HSE06 gives Au substituting for Zn in Y2Pd4ZnSi3 [P-4m2] (1 in 4) (remark: doubtful: it includes the strain energy of another functional's geometry) an energy of substitution of 0.8 eV.
r2SCAN predicts that the (100) surface of Mg2TiRh5B2 [P4/mbm] (ending in Rh over Mg) has a surface energy σ of 2.2 J m-2.
HSE06 gives La12AgCu11O36 [P-1] a calculated density of 7.27 g/cm³ and a decomposition energy ΔEd (compound minus competing phases) of 92 meV/atom.
PBEsol gives the (211) surface of PrCd3 [Fm-3m] a surface energy σ of 1.0 J m-2.
r²SCAN+rVV10 predicts that Ca3Ag2Zn2Sb4 [P-3m1] has a CIELAB lightness of 77, a redness (a*) of -5, a CIELAB yellow-blue coordinate b* of -3 and a chroma in the CIE L*a*b* colour space of 6.
PBEsol predicts that Li2ScGaS4 [I-4] has a min. optical phonon freq. at Γ (imag. as negative) of 102.9 1/cm, a mean high-frequency relative permittivity of 4.951, a directionally averaged long-wavelength refractive index of 2.225 and a refractive index difference ne − no of 0.072.
r2SCAN gives Ba6NiPdAu2 [R3] a second-order elastic constant C15 of 0.4 GPa.
r²SCAN+U gives CdNpTiO6 [P-31c] a net spin moment of 0.1 μB per atom.
r²SCAN+rVV10 predicts that KPdUSe3 [Cmcm] has a VB1–VB2 splitting in the spin channel of the VBM of 0.00 eV.
PET-MAD-S 1.6 (machine-learned potential) gives ordered InP0.75Sb0.25 [Pmm2] (in the In4As3Sb lattice) a min. optical phonon freq. at Γ (imag. as negative) of 51.03 1/cm.
r²SCAN+rVV10 predicts that BaIn2As2 [P2/m] has an E_above_hull of 0.0 meV/atom, an atomization energy per atom of 3.54 eV/atom and a calculated density of 5.81 g/cm³.
r2SCAN gives Ca2Pt3AuGe4 [P-4m2] a Vzz at the Ca nucleus of 0.64 ×10²¹ V/m², an EFG asymmetry (Ca) of 0.54, a modulus of the calcium nuclear quadrupole coupling e²Qq/h of 0.632 MHz and a frequency of the uppermost Ca NQR line of 0.131 MHz.